Compound & Space group & System & Functional & Remark & Result \\
\hline
BaY4Si5O17 & P21/m & Ba on Y's site, site 4f at 0.35 0.66 0.02 & r2SCAN with HSE06 band edges & further charges may be stable & acceptor ionization energy (−1/0) 1.75 eV; (−1/0) acceptor level below the conduction band 4.89 eV \\
K₂Ge(IO₃)₆ & R3̄ & H interstitial & DD-RSH-CAM & - & (−1/+1) transition level above the valence band 3.61 eV; (−1/+1) transition level below the conduction band 2.22 eV \\
strontium tungsten oxide (Sr₃W₂O₉) & C2/c & Cl atom occupying an O lattice site, site 8f at 0.16 0.01 0.41 & HSE06 & further charges may be stable & (0/+1) donor level above the valence band 3.62 eV; donor ionization energy (0/+1) 0.67 eV \\
amorphous Ta2O5 & - & interstitial C, mean over sites & HSE06 & this method failed its lab check; a learned potential made the glass & (−4/−1) transition level above the valence band 3.88 eV; (−4/−1) transition level below the conduction band 1.01 eV; (−2/+2) transition level above the valence band 3.82 eV; (−2/+2) transition level below the conduction band 1.06 eV; (−4/+2) transition level above the valence band 3.87 eV; (−4/+2) transition level below the conduction band 1.02 eV \\
bismuth orthogermanate & I4̄3d & Sn atom occupying a Bi lattice site & r2SCAN with HSE06 band edges & - & (0/+1) donor level above the valence band 2.16 eV; donor ionization energy (0/+1) 2.79 eV; acceptor ionization energy (−1/0) 2.37 eV; (−1/0) acceptor level below the conduction band 2.59 eV \\
magnesium mercury tin phosphide (MgHgSn₂P₄) & I4̄ & Li atom occupying a Mg lattice site & HSE06 & - & acceptor ionization energy (−1/0) 0.03 eV; (−1/0) acceptor level below the conduction band 1.32 eV \\
Nb2O2(Se2O5)(SeO3)2 & Pc & O vacancy, site 2a at 0.59 0.1 0.33 & HSE06 & further charges may be stable & (0/+2) transition level above the valence band 1.96 eV; (0/+2) transition level below the conduction band 1.75 eV \\
IGZO & R3m & In on the Zn site & HSE06 & further charges may be stable & (0/+1) donor level above the valence band 3.00 eV; donor ionization energy (0/+1) 0.03 eV \\
ordered Hf₀.₈₇₅Zr₀.₁₂₅O₂ & P1̄ & Hf self-interstitial & r2SCAN with HSE06 band edges & further charges may be stable & (+3/+4) transition level above the valence band 3.28 eV; (+3/+4) transition level below the conduction band 2.31 eV; (+2/+3) triple donor level above the valence band 3.85 eV; (+2/+3) triple donor level below the conduction band 1.73 eV; (+1/+2) double donor level above the valence band 4.22 eV; (+1/+2) double donor level below the conduction band 1.37 eV \\
strontium magnesium antimonide (SrMg₂Sb₂) & P3̄m1 & missing Mg atom & r2SCAN+rVV10 with HSE06 band edges & - & acceptor ionization energy (−1/0) 0.04 eV; (−1/0) acceptor level below the conduction band 1.47 eV; (−2/−1) double acceptor level above the valence band 0.14 eV; (−2/−1) double acceptor level below the conduction band 1.36 eV \\
platinum tin sulfide (Pt₂SnS₆) & C2/m & Sn on the S site, site 4i at 0.32 0 0.42 & r2SCAN+rVV10 with HSE06 band edges & further charges may be stable & (0/+1) donor level above the valence band 0.66 eV; donor ionization energy (0/+1) 1.27 eV; acceptor ionization energy (−1/0) 1.15 eV; (−1/0) acceptor level below the conduction band 0.78 eV \\
bismuth tetrathiophosphate & Ibca & Cl atom occupying a S lattice site, site 16f at 0.1 0.11 0.5 & HSE06 & - & (−1/+1) transition level above the valence band 2.08 eV; (−1/+1) transition level below the conduction band 0.21 eV \\
2H-WSe2 & P63/mmc & interstitial As & DD-RSH-CAM & - & (0/+2) transition level above the valence band 0.12 eV; (0/+2) transition level below the conduction band 1.39 eV; acceptor ionization energy (−1/0) 0.52 eV; (−1/0) acceptor level below the conduction band 0.99 eV \\
β-trisilicon tetranitride & P6₃/m & vacancy-H pair (v_N–Hᵢ) & HSE06 & - & (−3/−2) triple acceptor level above the valence band 5.67 eV; (−3/−2) triple acceptor level below the conduction band 0.10 eV \\
half-Heusler TiPtGe & F4̄3m & As atom occupying a Ge lattice site & r2SCAN with HSE06 band edges & further charges may be stable & (0/+1) donor level above the valence band 1.61 eV; donor ionization energy (0/+1) 0.02 eV \\
RhSbS₃ & Pnma & Te atom occupying a Sb lattice site & r2SCAN with HSE06 band edges & further charges may be stable & (−1/+1) transition level above the valence band 0.68 eV; (−1/+1) transition level below the conduction band 0.57 eV \\
orthorhombic inverse perovskite Ca₃SiO & Pnma & Ca self-interstitial & HSE06 & further charges may be stable & (+1/+2) double donor level above the valence band 0.60 eV; (+1/+2) double donor level below the conduction band 0.01 eV; (0/+1) donor level above the valence band 0.61 eV; donor ionization energy (0/+1) 0.00 eV \\
a-In₄₀O₆₀ (at.%) & - & Mo atom occupying an In site, mean over sites & HSE06 & this method failed its lab check; a learned potential made the glass & (+2/+3) triple donor level above the valence band 1.87 eV; (+2/+3) triple donor level below the conduction band 0.25 eV \\
calcium zinc oxide (CaZn₃O₄) & Cm & La atom occupying a Ca lattice site & r2SCAN with HSE06 band edges & further charges may be stable & (0/+1) donor level above the valence band 2.98 eV; donor ionization energy (0/+1) 0.04 eV \\
α-quartz silicon(IV) oxide & P3₂21 & C-vacancy pair (C_O–v_O) & HSE06 & C_O–v_O(+1) has rearranged away from the named sites; C_O–v_O(0) has rearranged away from the named sites & (0/+1) donor level above the valence band 3.73 eV; donor ionization energy (0/+1) 4.06 eV \\
β-GeSe2 & P21/c & As on Se's site, site 4e at 0.43 0.17 0.4 & r2SCAN+rVV10 with HSE06 band edges & - & (0/+1) donor level above the valence band 0.80 eV; donor ionization energy (0/+1) 1.64 eV; acceptor ionization energy (−1/0) 1.32 eV; (−1/0) acceptor level below the conduction band 1.12 eV \\
monoclinic hafnium(IV) oxide & P2₁/c & Cr interstitial & HSE06 & - & (0/+1) donor level above the valence band 5.08 eV; donor ionization energy (0/+1) 0.63 eV; acceptor ionization energy (−1/0) 5.32 eV; (−1/0) acceptor level below the conduction band 0.39 eV \\
aluminium nitride & - & missing N atom & HSE06 & - & (+2/+3) triple donor level above the valence band 0.82 eV; (+2/+3) triple donor level below the conduction band 4.78 eV; (+1/+2) double donor level above the valence band 0.93 eV; (+1/+2) double donor level below the conduction band 4.67 eV; (0/+1) donor level above the valence band 4.24 eV; donor ionization energy (0/+1) 1.36 eV \\
SrAl2GeO6 & C2/c & Mg on Al's site & HSE06 & - & (−1/+1) transition level above the valence band 1.07 eV; (−1/+1) transition level below the conduction band 4.54 eV \\
MgHgSn2As4 & I-4 & Al on Mg's site & r2SCAN+rVV10 with HSE06 band edges & further charges may be stable & (0/+1) donor level above the valence band 0.45 eV; donor ionization energy (0/+1) 0.00 eV \\
lithium triniobate & Cmcm & F atom occupying an O lattice site, site 4c at 0 0.92 0.25 & r2SCAN with HSE06 band edges & further charges may be stable & (0/+1) donor level above the valence band 3.89 eV \\
diyttrium tritelluride & R3̄m & Sb atom occupying a Te lattice site, site 3a at 0 0 0 & r2SCAN+rVV10 with HSE06 band edges & - & acceptor ionization energy (−1/0) 0.05 eV; (−1/0) acceptor level below the conduction band 1.46 eV \\
beta-gallium sesquioxide & C2/m & W atom occupying a Ga lattice site, site 4i at 0.34 0 0.19 & DD-RSH-CAM & - & (+2/+3) triple donor level above the valence band 2.44 eV; (+2/+3) triple donor level below the conduction band 3.29 eV; (+1/+2) double donor level above the valence band 3.57 eV; (+1/+2) double donor level below the conduction band 2.16 eV; (0/+1) donor level above the valence band 4.69 eV; donor ionization energy (0/+1) 1.04 eV \\
ErPO4 & I41/amd & Mn on Er's site & HSE06 & 4f levels left out & (0/+1) donor level above the valence band 0.11 eV; donor ionization energy (0/+1) 7.97 eV; acceptor ionization energy (−1/0) 1.33 eV; (−1/0) acceptor level below the conduction band 6.75 eV; (−3/−1) transition level above the valence band 7.88 eV; (−3/−1) transition level below the conduction band 0.21 eV \\
copper phosphide (CuP₁₀) & P1̄ & missing P atom, site 2i at 0.17 0.13 0.01 & r2SCAN+rVV10 with HSE06 band edges & - & acceptor ionization energy (−1/0) 0.43 eV; (−1/0) acceptor level below the conduction band 1.24 eV \\
CaAgScS3 & P21/m & Ca on Sc's site & HSE06 & - & acceptor ionization energy (−1/0) 0.02 eV; (−1/0) acceptor level below the conduction band 1.54 eV \\
magnesium dioxide & Pa3̄ & missing Mg atom & r2SCAN with HSE06 band edges & further charges may be stable & (0/+1) donor level above the valence band 1.08 eV; donor ionization energy (0/+1) 5.28 eV; acceptor ionization energy (−1/0) 1.80 eV; (−1/0) acceptor level below the conduction band 4.55 eV; (−2/−1) double acceptor level above the valence band 2.47 eV; (−2/−1) double acceptor level below the conduction band 3.89 eV \\